DFT results

With SOGGA, we obtain for cubic ZrRh2Ga in No. 225 a unit cell volume of 242.7 Å³ and a number of formula units Z of 4.
With vdW-DF3-opt2, we obtain for trigonal La4S2Br3 in No. 164 a unit cell volume of 255.1 Å³ and a number of formula units Z of 1.
With r2SCAN, we obtain for cubic Lu3ScSb4 in No. 221 a unit cell volume (8 atoms) of 219.5 Å³.
Calculations on monoclinic Ti3Mo5 in No. 12 with EAM (force field) yield a unit cell volume of 260.4 Å³ and a number of atoms in the cell of 16.